DFT results

Q: What does r²SCAN give for Ba2Sr3Zn2 (Cmmm, #65)?
A: The electronic density of states at the Fermi level N(E_F) is 1.03 per eV per atom.

Q: What does r²SCAN give for CeAu2Ge2 (C2/m, #12)?
A: The electronic density of states at the Fermi level N(E_F) is 0.36 per eV per atom.

Q: What does r²SCAN give for La2Pd4Al3Ge (P-4m2, #115)?
A: The electronic density of states at the Fermi level N(E_F) is 0.61 per eV per atom.

Q: What does r²SCAN give for SrPd3Ga2 (P6/mmm, #191)?
A: The electronic density of states at the Fermi level N(E_F) is 0.19 per eV per atom.